Simulation summary

Mg-La-Co compound MgLa2Co2 [Immm, no. 71], (010) slab, 8.6 Å film | PBEsol | surface energy γ: 1.04 J/m²